Simulation summary

[r2SCAN+SOC] SnZn₂SiAs₃P (P1): cell volume V = 181.0 Å³, number of atoms in the cell = 8, volume per atom = 22.62 Å³
[r2SCAN+D3(BJ)+SOC] In3Ga2P2Sb3 (C2): volume of the conventional unit cell (20 atoms) = 562.5 Å³, volume per atom = 28.12 Å³
[revPBE] alpha-Na₂B₄O₇ (P1̄): unit cell volume (Z = 4) = 644.8 Å³
[MS-PBEl] GaZn₂BaGe (I4̄m2): volume of the conventional unit cell (10 atoms) = 220.5 Å³, volume per atom = 22.05 Å³
[DFT-r2SCAN] PdSc₃O (I4/mcm): cell volume V (Z = 4) = 327.4 Å³, volume per atom = 16.37 Å³
[DFT-PBEsol] Sr₂GeO₄ (P2₁/c): volume of the conventional unit cell (28 atoms) = 413.5 Å³
[MACE-MPA-0 (machine-learned potential)] Cu₂Co (Fm3̄m): cell volume V = 175.4 Å³, number of atoms in the cell = 12, volume per atom = 14.62 Å³
[MACE-MPA-0 (machine-learned potential)] InLiRb₂H₆ (Fm3̄m): volume of the conventional unit cell (Z = 4) = 596.0 Å³
[DFT-PBEsol] Cr₃Se₄ (P1̄): unit cell volume = 124.3 Å³, number of atoms in the cell = 7
[DFT-r2SCAN] ZnLi₆Br₈ (Fm3̄m): unit cell volume = 1308 Å³, number of atoms in the cell = 60
[DFT-r2SCAN] Ti2SiC (P63/mmc): volume of the unit cell = 102.9 Å³, number of formula units Z = 2
[RPBE] CoTe (P6₃/mmc): unit-cell volume = 72.03 Å³, number of formula units Z = 2
[DFT-r2SCAN] Hg₄S₂SeTe (I4̄2m): unit cell volume = 466.0 Å³, number of atoms in the cell = 16, volume per atom = 29.13 Å³
[PET-OMat-S (machine-learned potential)] NiRuSi₂ (Pmc2₁): unit cell volume = 103.3 Å³, number of formula units Z = 2
[r2SCAN+D3(BJ)-ATM] NbLuO₄ (P4̄m2): cell volume V = 66.69 Å³, number of formula units Z = 1
[DFT (LDA)] Al₇CdSr₂ (P4̄m2): volume of the conventional unit cell (10 atoms) = 213.7 Å³
[PET-OMAD-S (machine-learned potential)] SnSiS₄ (I4̄): unit cell volume (12 atoms) = 297.8 Å³, volume per atom = 24.81 Å³
[DFT-HSE06] MoAl2 (I4/mmm): volume of the unit cell = 91.07 Å³, number of atoms in the cell = 6
[DFT-r2SCAN] LaMoO3 (Pnma): cell volume = 264.2 Å³, number of atoms in the cell = 20, volume per atom = 13.21 Å³
[DFT-PBEsol] Ti₃LiO₆ (Cm): unit cell volume = 203.4 Å³, number of formula units Z = 2, volume per atom = 10.17 Å³
[DFT-r2SCAN] Al₈Fe₃ (C2/c): unit cell volume = 596.2 Å³, number of formula units Z = 4, volume per atom = 13.55 Å³
[DFT-PBE] wurtzite SiC: volume of the unit cell = 42.00 Å³, number of formula units Z = 2
[MACE-MPA-0 (machine-learned potential)] Hf₂CAl (Imm2): volume of the unit cell = 124.8 Å³, number of atoms in the cell = 8, volume per atom = 15.60 Å³
[DFT-PBEsol] NaInS2 (R-3m): unit cell volume (hexagonal axes, Z = 3) = 248.8 Å³